corundum-type Ti2O3, double counting: fixed, kelvin: 600 | PBEsol+DMFT at 600 K with a fixed double counting, paramagnetic | theoretical paramagnetic-phase band gap from dynamical mean-field theory 0.0 eV | DMFT mass renormalization 1.4 | DMFT electronic specific heat coefficient per formula unit 6.8 mJ/(mol K²) | max. long-lived local moment m_z (DMFT, PM phase) 0.2 μ_B | highest DMFT-calculated instantaneous local moment along the quantization axis 1.35 μ_B; vs lab value: Ti2O3 (corundum, R-3c): band gap 0.2 eV (298 K)
PtMnTi (P4/nmm, no. 129), double counting: fixed, kelvin: 600 | PBEsol+DMFT at 600 K with a fixed double counting, paramagnetic | theoretical paramagnetic-phase band gap from dynamical mean-field theory 0.0 eV | max. long-lived local moment m_z (DMFT, PM phase) 3.7 μ_B | highest DMFT-calculated instantaneous local moment along the quantization axis 3.79 μ_B
AlMnLu (P4_122, no. 91), double counting: fixed, kelvin: 600 | PBEsol+DMFT at 600 K with a fixed double counting, paramagnetic | theoretical paramagnetic-phase band gap from dynamical mean-field theory 0.0 eV | max. long-lived local moment m_z (DMFT, PM phase) 2.6 μ_B | highest DMFT-calculated instantaneous local moment along the quantization axis 3.08 μ_B
CoRh2Ge (I4/mmm, no. 139), u: 3.5, double counting: fixed, kelvin: 600 | PBEsol+DMFT at 600 K with U = 3.5 eV and a fixed double counting, paramagnetic | theoretical paramagnetic-phase band gap from dynamical mean-field theory 0.0 eV | max. long-lived local moment m_z (DMFT, PM phase) 1.8 μ_B | highest DMFT-calculated instantaneous local moment along the quantization axis 2.02 μ_B
Ta3NiS6 (Cm, no. 8), double counting: fixed, kelvin: 600 | PBEsol+DMFT at 600 K with a fixed double counting, paramagnetic | theoretical paramagnetic-phase band gap from dynamical mean-field theory 0.0 eV | DMFT mass renormalization 1.7 | DMFT electronic specific heat coefficient per formula unit 33.5 mJ/(mol K²) | max. long-lived local moment m_z (DMFT, PM phase) 0.8 μ_B | highest DMFT-calculated instantaneous local moment along the quantization axis 1.10 μ_B; vs lab value: Ta3NiS6 (P6322): band gap 0 eV (metallic, no gap)
Ir3Mn3Ge2B (P-62m, no. 189), double counting: fixed, kelvin: 600 | PBEsol+DMFT at 600 K with a fixed double counting, paramagnetic | theoretical paramagnetic-phase band gap from dynamical mean-field theory 0.0 eV | max. long-lived local moment m_z (DMFT, PM phase) 3.5 μ_B | highest DMFT-calculated instantaneous local moment along the quantization axis 3.63 μ_B
VO (R3m, no. 160), double counting: following, kelvin: 600 | PBEsol+DMFT at 600 K, paramagnetic | theoretical paramagnetic-phase band gap from dynamical mean-field theory 2.1 eV | max. long-lived local moment m_z (DMFT, PM phase) 2.9 μ_B | highest DMFT-calculated instantaneous local moment along the quantization axis 2.95 μ_B
LaFeBr (P-3m1), double counting: following, kelvin: 600 | PBEsol+DMFT at 600 K, paramagnetic | theoretical paramagnetic-phase band gap from dynamical mean-field theory 0.0 eV | DMFT mass renormalization 2.3 | DMFT electronic specific heat coefficient per formula unit 19.0 mJ/(mol K²) | max. long-lived local moment m_z (DMFT, PM phase) 1.0 μ_B | highest DMFT-calculated instantaneous local moment along the quantization axis 2.10 μ_B